First-principles data

- monoclinic CsRbAuSb [P21/m, no. 11]: r2SCAN+rVV10 valence-band separation E_v1 − E_v2 0.71 eV
- tetragonal TiNiPdCu [I-4m2, no. 119]: r2SCAN meta-GGA calculated bandgap 0.0 eV
- SrInF5 [C2/c], (110) surface, ending in F over F and Sr, from the bulk band edges: HSE06 hybrid DFT surface ionization potential (IP) 10.1 eV
- FeV2O6 [P-1]: r2SCAN+U ΔH_f -2.2 eV/atom; vs experimental value: FeV2O6 (phase not stated): formation enthalpy = -1899 kJ/mol (298 K)